Compound, Space group, Theory, Remark, Total magnetic moment per atom [μB/atom]
SrKAs, "P6_3/mmc, No. 194", HSE06, -, 0.0
CuPtNb6, "Pm-3, No. 200", r²SCAN, -, 0.0
Yb2AlSi2, Immm, r²SCAN, -, 0.0
CuPt-ordered Ga2AsP, "R3m, No. 160", r²SCAN, -, 0.0
Na3SbSe3, P213, r2SCAN+rVV10, -, 0.0
Lu8Na3K3O15, "C2/m, No. 12", r2SCANh, -, 0.0
AuY2RbTe4, "Cmcm, No. 63", r²SCAN, -, 0.0
NaYC2O6, "P-6c2, No. 188", r²SCAN, -, 0.0
RbNbPdAs2, I-4m2, r²SCAN, -, 0.0
Na2CuAs, Cmcm, r²SCAN, -, 0.0
GaScCs2Br6, "Fm-3m, No. 225", r2SCAN+rVV10, -, 0.0
Ga2Os2SrB, "P4/mmm, No. 123", r²SCAN, -, 0.0
LiPrTiO4, P4/nmm, r²SCAN, 4f moments left out, 0.0
BeMgB4, "Cmmm, No. 65", r²SCAN, -, 0.0
Pb2Rh, "I4/mmm, No. 139", r2SCAN+rVV10, -, 0.1
Pb2SrAs2, "R-3m, No. 166", r2SCAN+rVV10, -, 0.0
GaAg2Li, "Fm-3m, No. 225", r²SCAN, -, 0.0
ThCeN2Te, "P4/nmm, No. 129", r²SCAN, -, 0.0
Sc2Ir3AuZn2, P4/mmm, PBEsol, -, 0.0
Zr2CS, "R-3m, No. 166", r²SCAN, -, 0.0
NbHg2Cl7, "Cc, No. 9", r²SCAN, -, 0.0
Ni3YB2, "P6/mmm, No. 191", r2SCAN+rVV10, -, 0.0
VBrF2, "I4_1/amd, No. 141", r2SCAN+U+rVV10, -, 0.5
Th2N2S, "P-3m1, No. 164", r2SCAN+rVV10, -, 0.0